Computed values

* AlCMnV (space group P-6m2): PBEsol (remark: another spin order may be lower) total magnetic moment 1.29 μB per formula unit
* HfTi2Cu3 (space group P-3m1): r2SCAN (remark: another spin order may be lower) total magnetic moment 2.86 μB per formula unit
* Cs2I6Th (space group Fm-3m): r²SCAN+rVV10 total magnetic moment 0.00 μB per formula unit
* FeGa2Ti2 (space group P4/mbm): r²SCAN+SOC (remark: another spin order may be lower) total magnetic moment 1.21 μB per formula unit